Calculated properties

## WRh<sub>3</sub> (P6<sub>3</sub>/mmc, No. 194)
PBEsol+DMFT results
Sommerfeld constant: 7.688 mJ/(mol K²)